Computed values

[r2SCAN + SOC] barium vanadium sulfide (Cc): total spin magnetisation (μ₀M_spin) = 0.10 T
[r2SCAN + SOC] WFeRh2 (I4/mmm): total spin magnetisation (μ₀M_spin) = 0.59 T
[r2SCAN + SOC] intermetallic CoNiPt6 (P4/mmm): total spin magnetisation (μ₀M_spin) = 0.46 T
[r2SCAN + SOC] Sc4TiAl3 (P4/mmm): total spin magnetisation (μ₀M_spin) = 0.26 T
[r2SCAN + SOC] intermetallic La2FeCo (R3m): total spin magnetisation (μ₀M_spin) = 0.38 T
[r2SCAN + SOC] InSnVF6 (P1): total spin magnetisation (μ₀M_spin) = 0.17 T
[r2SCAN + SOC] CrFe5Rh6 (Immm): total spin magnetisation (μ₀M_spin) = 1.33 T
[r2SCAN + SOC] SrCrF6 (R-3): total spin magnetisation (μ₀M_spin) = 0.20 T
[r2SCAN + SOC] Ni15Al4Sn (P4/mmm): total spin magnetisation (μ₀M_spin) = 0.20 T
[r2SCAN + SOC] silver cadmium gallium fluoride (Ag2CdGaF8) (P2/m): total spin magnetisation (μ₀M_spin) = 0.07 T
[r2SCAN + SOC] Sr2CaNi9 (R-3m): total spin magnetisation (μ₀M_spin) = 0.20 T
[r2SCAN + SOC] CoIr2 (Immm): total spin magnetisation (μ₀M_spin) = 0.48 T